Simulation summary

- Ag8Rh [I4/mmm]: MACE-MPA-0 (machine-learned potential) G_Hill 32.39 GPa, E_VRH 87.14 GPa, single-crystal elastic constant C11 147.2 GPa, single-crystal elastic constant C12 51.38 GPa, single-crystal elastic constant C13 82.00 GPa, single-crystal elastic constant C33 118.3 GPa
- SnZr2Ba3O9 [P-3m1]: DFT (PBEsol) G_Hill 95.70 GPa, E_VRH 239.4 GPa, single-crystal elastic constant C11 284.5 GPa, single-crystal elastic constant C12 94.81 GPa, single-crystal elastic constant C13 101.6 GPa
- WMo4C5 [P-6m2]: MACE-MPA-0 (machine-learned potential) G_Hill 166.2 GPa, E_VRH 436.6 GPa, single-crystal elastic constant C11 602.7 GPa, single-crystal elastic constant C12 238.9 GPa, single-crystal elastic constant C13 263.4 GPa, single-crystal elastic constant C33 800.1 GPa
- Ag2KAsCl6 [R-3]: DFT (PBEsol) G_Hill 6.12 GPa, E_VRH 16.34 GPa, single-crystal elastic constant C11 34.33 GPa, single-crystal elastic constant C12 18.81 GPa, single-crystal elastic constant C13 9.71 GPa
- IrMoTaV [F-43m]: PET-OMat-S (machine-learned potential) G_Hill 93.94 GPa, E_VRH 249.2 GPa, single-crystal elastic constant C11 373.7 GPa, single-crystal elastic constant C12 172.5 GPa, single-crystal elastic constant C44 89.75 GPa, Poisson's ratio νH in the Hill approximation 0.327
- SnMgNa2SSe3 [Cm]: DFT (PBEsol) G_Hill 5.78 GPa, E_VRH 16.32 GPa, Poisson's ratio νH in the Hill approximation 0.413, speed of sound (longitudinal, polycrystalline) 3.419 km/s, transverse elastic wave velocity in the polycrystal 1.318 km/s
- Zr2TiC2 [Immm]: SevenNet-0 (machine-learned potential) G_Hill 63.77 GPa, E_VRH 168.2 GPa, Poisson's ratio νH in the Hill approximation 0.319, speed of sound (longitudinal, polycrystalline) 6.452 km/s, transverse elastic wave velocity in the polycrystal 3.327 km/s, Debye temperature from elastic constants 453.1 K
- Mg3RuPd2Si3 [P-62m]: PET-OMAD-S (machine-learned potential) G_Hill 55.33 GPa, E_VRH 145.0 GPa, single-crystal elastic constant C11 210.0 GPa, single-crystal elastic constant C12 113.6 GPa, single-crystal elastic constant C13 91.91 GPa, single-crystal elastic constant C33 155.4 GPa